Calculated properties

With r²SCAN, we obtain for KTl2F3 (space group Immm) a computed bandgap energy of 3.2 eV. With HSE06, we obtain for MgHg2Te3 (space group Imm2) (at 2 GPa) a computed smallest valence-to-conduction band gap at the same k-point of 1.101 eV. Calculations on hcp Ru (space group P63/mmc) with vdW-DF3-opt2 yield a lowest zone-center optical phonon frequency (negative if imaginary) of 196.2 1/cm. With r2SCAN+rVV10 shifted to the HSE06 gap, we obtain for rhombohedral KCd4AsP2 (space group R-3m) a refractive index in the long-wavelength limit of 3.40, an electronic part of the relative permittivity (εel) of 11.6, a n(589 nm) of 4.50, a zero-frequency electronic birefringence Δn(0) of 0.424, a birefringence Δn at 589 nm of 0.486 and an E_onset (direct absorption, α = 1/μm) of 0.60 eV. With r2SCAN+U, we obtain for triclinic TlMn(SO4)2 (space group P-1) a net magnetic moment μ of 0.0 μ_B/atom. Calculations on tetragonal CuGa5Se8 (space group P-42m) with r²SCAN yield a pressure coefficient of the band gap dE_g/dP of 76.6 meV/GPa, a computed derivative of the band gap with respect to ln V of -3.48 eV, a computed V(∂Eg^dir/∂V) of -3.33 eV and a modulus of hydrostatic compression of 45.4 GPa. Calculations on trigonal Hf6CO2 (space group P-31m) with r²SCAN yield a net magnetic moment μ of 0.0 μ_B/atom. Calculations on trigonal Ca9O2F14 (space group P-3) with r²SCAN yield an electronic part of the relative permittivity (εel) of 2.28, an ionic dielectric constant ε_ion of 5.18, a refr. index of 1.51, a Δn of 0.009, a normal-incidence reflectivity from ε∞ of 0.041 and an electronic polarizability αe of 25.9 Å³ per formula unit. With r2SCAN+rVV10, we obtain for monoclinic PbTi3O7(001) covered by trigonal SnS2(0001) a work per unit area to separate the interface into two free surfaces of 0.48 J m⁻², a shortest nearest-neighbor distance across the interface of 2.72 angstrom and an interface dipole of -0.66 eV. With r2SCAN with spin–orbit coupling, we obtain for electrons in Sr3WO6 (space group P21/c) a Seebeck coefficient α for a doping density of 1e+18/cm³ at 600 K of -671 uV/K, a Seebeck coefficient α for a doping density of 1e+19/cm³ at 600 K of -474 uV/K, a Seebeck coefficient α for a doping density of 1e+20/cm³ at 600 K of -285 uV/K and a Seebeck coefficient α for a doping density of 1e+21/cm³ at 600 K of -131 uV/K. With r2SCAN+D3(BJ)-ATM, we obtain for monoclinic Ag2VPO6 (space group C2/m) (P = 6 GPa) a mean electronic dielectric constant ε∞ of 4.892 and a direction-averaged n(0) of 2.212. Calculations on orthorhombic Li2PtPoO6 (space group Pnn2) with r²SCAN yield an electric field gradient (EFG) Vzz at polonium nuclei of 10.4 ×10²¹ V/m² and an EFG asymmetry parameter η at the Po site of 0.71. Calculations on p-type conduction in tetragonal Ga2SbP (space group P-4m2) with HSE06 with spin–orbit coupling yield a Seebeck coefficient α for a doping density of 1e+18/cm³ at 600 K of 452 uV/K, a Seebeck coefficient α for a doping density of 1e+19/cm³ at 600 K of 272 uV/K and a Seebeck coefficient α for a doping density of 1e+20/cm³ at 600 K of 144 uV/K. With HSE06, we obtain for H_i in β-Ga2O3 an E(+/0) - E_VBM of 4.18 eV and an E_CBM - E(+/0) of 0.03 eV. With DSH, we obtain for monoclinic C5H4Br2OS2 (space group C2/c) a computed bandgap energy of 4.8 eV. Calculations on an ultrathin sheet of rhombohedral HfSn2Se6 (space group R-3) (layer count 1) with HSE06+D3 yield a surface electron affinity (EA) of 5.5 eV. Calculations on Zr substituting for Y in YCuSe2 (space group P21/c) (1 in 8) with r2SCAN+D3(BJ) yield a total magnetic moment per cell of 1 Bohr magnetons and a maximum site-projected spin moment of 0.542 Bohr magnetons. With r²SCAN, we obtain for rhombohedral CaRhPd2In4 (space group R-3m) a volume of 21 Å3/atom. With r2SCAN+U, we obtain for CoO2 (space group C2/m) a crystal density of 4.81 g cm⁻³ and an energy relative to the most stable decomposition products of 159 meV atom⁻¹. With HSE12, we obtain for NiAs-type MgSe (space group P6_3/mmc) ((0001) plane strained biaxially by +1.5%, remaining dimensions unchanged) a computed bandgap energy of 3.6 eV. When unstrained MgSe (zincblende, F-43m) is measured, the band gap is 4.0 eV. Calculations on hafnon (HfSiO4) (temperature: 300, grain: 20, mass of: Hf, mass: 28.1) with Boltzmann equation in the hybrid HSE06, with Hf's mass set to 28.1 yield an average lattice thermal conductivity at 300 K for a grain size of 20 nm (BTE, HSE06, atomic mass of one element changed) of 11.16 W/mK. With r²SCAN, we obtain for rhombohedral Fe3GaAl (space group R-3m) a volume-normalized absorption cross section of a small nanosphere in water (400–700 nm) of 17 μm²/μm³ and a volume-normalized absorption cross section of a small nanosphere in water (700–1350 nm) of 4.7 μm²/μm³. With HSE06, we obtain for monoclinic Na2CuF4 (space group P2_1/c) (+1.2% equibiaxial strain in (010)) a computed bandgap energy of 4.9 eV. With r2SCAN+rVV10, we obtain for monoclinic C6H10BF4N3O2 (space group P2_1) an energy separation between the two highest valence bands of 0.10 eV. Calculations on monoclinic Ba3CaTi4(PO4)8 (space group C2/m) (spin polarisation off) with r2SCAN+U yield a volume of 13 Å3/atom. With HSE06, we obtain for the (100) surface of Ba2CrO5 (space group C2/m) (ending in O over Cr, from the bulk band edges) a surface electron affinity (EA) of 4.0 eV. With HSE06, we obtain for a randomly mixed alloy of Mo0.743W0.257Se2 (space group R3m) an Ec(k ≈ (0.33, 0.33, 0.25)) − E_VBM of 1.54 eV. Calculations on a-Si68C22O10 (mass density 2.239 g cm⁻³) with r2SCAN+rVV10 (remark: a learned potential made the glass; this method failed its lab check; its conductivities tend to be low) yield an Allen-Feldman thermal conductivity at 100 K of 0.365 W/mK, an Allen-Feldman thermal conductivity at 150 K of 0.508 W/mK, an Allen-Feldman thermal conductivity at 200 K of 0.594 W/mK, an Allen-Feldman thermal conductivity at 250 K of 0.646 W/mK, an Allen-Feldman thermal conductivity at 400 K of 0.720 W/mK and an Allen-Feldman thermal conductivity at 500 K of 0.740 W/mK. With r²SCAN, we obtain for rhombohedral NaZnBi6 (space group R-3) a net magnetic moment μ of 0.0 μ_B/atom. With HSE06, we obtain for NiAs-type SnCu (space group P6_3/mmc) (+2.4% equibiaxial strain in (10-10)) a ΔE vs. the undeformed cell of 8.412 meV atom⁻¹ and a ⟨σ∥⟩ (tension positive) of 2.676 GPa. Calculations on cubic Tl3O4 (space group Fd-3m) with r²SCAN yield a reflectance trough wavelength of 650 nm and a reflectivity at the dip of 6 %. With r2SCAN+U, we obtain for TiTaO4 (space group Cmm2) a Ti 3d PDOS per atom integrated over occupied states of 2.1, a centre of gravity of the occupied Ti 3d states with respect to the top of the valence band of -3.60 eV, a Ta 5d PDOS per atom integrated over occupied states of 2.3, a centre of gravity of the occupied Ta 5d states with respect to the top of the valence band of -6.59 eV, an O 2p PDOS per atom integrated over occupied states of 4.9 and a centre of gravity of the occupied O 2p states with respect to the top of the valence band of -5.23 eV.